## tetragonal Ti2Ni in I4/mcm, No. 140
DFT (LDA) results
conventional cell volume (Z = 4): 166.5 Å³
volume per atom: 13.87 Å³

## triclinic HfZn3AlGa2 in P1, No. 1
DFT-PBEsol results
unit cell volume (14 atoms): 244.5 Å³

## BaAgCmTe3 in Cmcm
r²SCAN+rVV10 results
conventional cell volume (24 atoms): 785.3 Å³

## rhombohedral Mo2CrMn3 in R-3m, No. 166
DFT-PBEsol results
cell volume (hexagonal axes): 218.7 Å³
number of atoms in the cell: 18
volume per atom: 12.15 Å³